{"compound": "ScAlTiO5", "space_group": "Cc", "method": "r2SCAN", "magnetic moment per formula unit [μB]": 0.00}
{"compound": "Y2GeS", "space_group": "I41/amd", "method": "r²SCAN+rVV10", "magnetic moment per formula unit [μB]": 0.00}
{"compound": "TiTaSe4", "space_group": "P2/m", "method": "r²SCAN+D4", "magnetic moment per formula unit [μB]": 0.00}
{"compound": "Na2TaW5N8", "space_group": "P-6m2", "method": "r2SCAN", "magnetic moment per formula unit [μB]": 0.00}
{"compound": "In3V2NiSe6", "space_group": "P-62m", "method": "HSE06", "remark": "another spin order may be lower", "magnetic moment per formula unit [μB]": 3.94}
{"compound": "Fe6Pd8CoNi", "space_group": "Cmmm", "method": "HISS", "remark": "another spin order may be lower", "magnetic moment per formula unit [μB]": 25.35}
{"compound": "orthorhombic europium trifluoride", "method": "rev-vdW-DF2", "magnetic moment per formula unit [μB]": 6.0}
{"compound": "Mn3Pd2", "space_group": "Cmcm", "method": "r²SCAN+rVV10", "magnetic moment per formula unit [μB]": 0.00}
{"compound": "Ca16Bi31AsO64", "space_group": "Cm", "method": "r²SCAN+rVV10", "magnetic moment per formula unit [μB]": 0.00}
{"compound": "MgS2O7 (magnesium pyrosulfate)", "space_group": "P-1", "method": "r2SCAN", "magnetic moment per formula unit [μB]": 0.00}
{"compound": "KV2O5", "space_group": "C2/m", "method": "r2SCAN", "magnetic moment per formula unit [μB]": 0.00}
{"compound": "Cs4TiVF10", "space_group": "C2/m", "method": "N12", "remark": "another spin order may be lower", "magnetic moment per formula unit [μB]": 3.00}
{"compound": "Mg2MoB6", "space_group": "P6/mmm", "method": "r2SCAN", "magnetic moment per formula unit [μB]": 0.00}
{"compound": "TaNbS2Br2", "space_group": "Cm", "method": "optB86b-vdW", "magnetic moment per formula unit [μB]": 0.00}
{"compound": "V2TaNbO8", "space_group": "Immm", "method": "PBE", "remark": "another spin order may be lower", "magnetic moment per formula unit [μB]": 3.94}
{"compound": "KB3O5 (potassium triborate)", "space_group": "Pmc21", "method": "HSE06", "magnetic moment per formula unit [μB]": 0.00}
{"compound": "BaMg4Si3", "space_group": "P4/mmm", "method": "r2SCAN", "magnetic moment per formula unit [μB]": 0.00}
{"compound": "NaNb2O4", "space_group": "Pnnm", "method": "r2SCAN", "magnetic moment per formula unit [μB]": 0.00}
{"compound": "KCrBr2F2", "space_group": "P-62m", "method": "r²SCAN+U", "magnetic moment per formula unit [μB]": 0.00}
{"compound": "RbFeF6", "space_group": "R-3", "method": "r²SCAN+U", "magnetic moment per formula unit [μB]": 0.00}
{"compound": "Rb4KF6", "space_group": "R-3c", "method": "r2SCAN", "magnetic moment per formula unit [μB]": 1.00}
{"compound": "KYbSe2 (potassium ytterbium diselenide)", "space_group": "R-3m", "method": "r²SCAN+rVV10", "magnetic moment per formula unit [μB]": 0.00}
{"compound": "Cs2SnSb2S6", "space_group": "P-3", "method": "r2SCAN", "magnetic moment per formula unit [μB]": 0.00}
{"compound": "Co3B (tricobalt boride)", "space_group": "I4/mcm", "method": "r2SCAN", "magnetic moment per formula unit [μB]": 4.43}